Computed values

crystal & symmetry & method & remark & Pugh's ratio B/G & longitudinal sound velocity [km/s] & transverse acoustic velocity [km/s] & average sound velocity [km/s] & characteristic Debye temperature Θ [K] & glass limit of κ$_{lat}$ [W/mK] \\
\hline
K$_{2}$Co(HPO$_{3}$)$_{2}$·2H$_{2}$O & C2/m & r2SCAN+U & - & 3.46 & 4.24 & 1.94 & 2.18 & 287 & 0.88 \\
AuHf$_{3}$N & Pm-3m & r²SCAN & metallic, and in good metals electrons carry most of the heat & 2.00 & 4.60 & 2.52 & 2.81 & 326 & 0.81 \\
WSrBa$_{2}$O$_{6}$ & Fm-3m & r²SCAN & - & 2.53 & 5.15 & 2.62 & 2.94 & 347 & 0.91 \\
AlCrO4 & Cmmm & r2SCAN+U & - & 1.62 & 9.61 & 5.60 & 6.21 & 886 & 2.7 \\
In$_{9}$Y$_{2}$Ca & P4/mmm & r²SCAN & metallic, and in good metals electrons carry most of the heat & 1.98 & 3.59 & 1.97 & 2.19 & 224 & 0.49 \\
MgPdAuSn & F-43m & r²SCAN & metallic, and in good metals electrons carry most of the heat & 4.75 & 3.62 & 1.47 & 1.66 & 189 & 0.53 \\
ScTiRh & P4/nmm & r²SCAN & metallic, and in good metals electrons carry most of the heat & 2.03 & 5.67 & 3.09 & 3.45 & 398 & 0.99 \\
CuNi$_{3}$ & Pmm2 & r²SCAN & metallic, and in good metals electrons carry most of the heat & 2.55 & 5.75 & 2.92 & 3.27 & 441 & 1.3 \\